Formula; Symmetry; Functional; Result
La3SbTe3; C2, No. 5; r2SCAN+rVV10; "volume of the conventional unit cell 902.2 Å³; number of formula units Z 4; volume per atom 32.22 Å³"
ZrSiC2; P63mc, No. 186; LDA; volume of the conventional unit cell (Z = 2) 102.5 Å³
MgGa2GeN4; I-42m, No. 121; OFR2; unit cell volume (16 atoms) 184.7 Å³
MgRuNi2C; P4/mmm, No. 123; MACE-MPA-0 (machine-learned potential); unit cell volume (Z = 1) 58.79 Å³
MnCoPb; F-43m, No. 216; GGA-PBEsol; cell volume V (Z = 4) 217.2 Å³
Ba4SbI5; Cmmm; r2SCAN+rVV10; cell volume (20 atoms) 1010 Å³
CaIr2P; I41/amd, No. 141; r²SCAN; conventional cell volume (Z = 8) 553.3 Å³
GdMn2Si2; I4/mmm, No. 139; SevenNet-l3i5 (machine-learned potential); "volume of the unit cell 159.0 Å³; number of formula units Z 2"
CrMn2GaN; P4/mmm, No. 123; r²SCAN; unit cell volume (Z = 1) 62.00 Å³
Sr9Te2Se; C2/m, No. 12; MACE-MPA-0 (machine-learned potential); "volume of the unit cell 1137 Å³; number of atoms in the cell 24; volume per atom 47.39 Å³"
C4Te6; P21/c, No. 14; rVV10; volume of the unit cell (Z = 2) 550.1 Å³
VNbC2; R-3m; PET-MAD-S 1.6 (machine-learned potential); "cell volume V (hexagonal axes) 122.2 Å³; number of atoms in the cell 12; volume per atom 10.18 Å³"
Ca5La6PdGa18O6S36; P1, No. 1; HSE; unit cell volume (Z = 1) 1590 Å³
C2S; I-42d, No. 122; r²SCAN; volume of the conventional unit cell (Z = 4) 400.7 Å³
Ti5Ta; P-62m; HISS; "unit cell volume (Z = 1) 104.0 Å³; volume per atom 17.34 Å³"
Ta2Zr2GeSi; P4mm; r²SCAN; "cell volume 107.3 Å³; number of atoms in the cell 6"
HfMnAs; Pnma, No. 62; r²SCAN; unit-cell volume (12 atoms) 191.2 Å³
CaMnTeO6; P312; r²SCAN; "unit cell volume 111.5 Å³; number of atoms in the cell 9"
AgCuAl; F-43m; PET-OMAD-S (machine-learned potential); unit cell volume (Z = 4) 198.4 Å³
Hf2TiVO8; Imm2; LDA; "cell volume 262.0 Å³; number of atoms in the cell 24; volume per atom 10.92 Å³"
Ba2HFI2; P-4m2, No. 115; PET-MAD-S 1.6+D3(BJ) (machine-learned potential); "volume of the unit cell 170.3 Å³; number of atoms in the cell 6; volume per atom 28.38 Å³"
D024 TiPt3; P63/mmc, No. 194; PET-OMAD-S (machine-learned potential); "unit cell volume 236.7 Å³; number of formula units Z 4"
TlTi5O4Te2; P4/mmm, No. 123; r²SCAN; "cell volume 205.6 Å³; number of formula units Z 1; volume per atom 17.13 Å³"
Ga2B3P5; Imm2, No. 44; PET-OMAD-S (machine-learned potential); "unit-cell volume (Z = 2) 289.0 Å³; volume per atom 14.45 Å³"
calcium pyrovanadate; P-1, No. 2; r²SCAN; "unit cell volume 289.7 Å³; number of formula units Z 2"
CoNiCuSn2; P3m1, No. 156; r²SCAN; "volume of the conventional unit cell 77.73 Å³; number of formula units Z 1"
MnZrSe3; P21/m; r2SCAN+rVV10; "unit-cell volume 1856 Å³; number of atoms in the cell 80"
Pb5Ge2Si3; R3m; LDA; "cell volume V (hexagonal axes) 815.0 Å³; number of atoms in the cell 30"
PdSeS; P212121, No. 19; r²SCAN; "volume of the unit cell 259.4 Å³; number of formula units Z 4"
tungsten(VI) oxytetrachloride; I4, No. 79; r2SCAN+U+rVV10; "cell volume 278.2 Å³; number of atoms in the cell 12"
TiCo4Ni5; Cmmm, No. 65; r²SCAN; conventional cell volume (Z = 2) 220.2 Å³
ZnGa2GeN4; I-42m; SCAN+rVV10; unit cell volume (16 atoms) 180.7 Å³